First-principles data

When C8H12CuN2O8S2 (P21/c) is calculated with r2SCAN+rVV10, the hole mass (along b) is 6.2 m_e, the hole mass (at 5° from c) is 6.4 m_e and the hole mass (at 5° from the normal to the bc plane) is 13 m_e.

When Ag1 Cs1 P1 Rb1 (Ama2) is calculated with r2SCAN+rVV10, the hole mass (along c) is 1.6 m_e, the hole mass (along b) is 3.1 m_e and the hole mass (along a) is 3.4 m_e.

When Cl2 H8 N2 O2 Pt1 (P21/m) is calculated with r2SCAN+rVV10, the hole mass (along b) is 2.3 m_e, the hole mass (at 7° from [10−1]) is 2.9 m_e and the hole mass (at 9° from [101]) is 10 m_e.

We ran r2SCAN+rVV10 on Cl2 I1 O2 Tl1 (Cmcm) and found that its hole mass (along a) is 0.21 m_e, its hole mass (along b) is 1.5 m_e and its hole mass (along c) is 3.7 m_e.